Computed values

Within r2SCAN meta-GGA, EuZn2As2 (space group P-3m1) is found to have a u_rms of Eu along c at 298 K of 0.094 angstrom, a u_rms of Eu perpendicular to c at 298 K of 0.091 angstrom, a u_rms of Zn along c at 298 K of 0.108 angstrom, a u_rms of Zn perpendicular to c at 298 K of 0.104 angstrom, a u_rms of As along c at 298 K of 0.089 angstrom and a u_rms of As perpendicular to c at 298 K of 0.085 angstrom. RhCu7 (space group P4/mmm) was studied in GFN1-xTB (tight binding), where its second-order elastic constant C44 equals 35.58 GPa, its ν_VRH equals 0.367, its polycrystalline longitudinal sound velocity equals 3.784 km s⁻¹, its isotropic aggregate VS equals 1.736 km s⁻¹ and its Debye characteristic temperature from elastic data equals 242.8 K.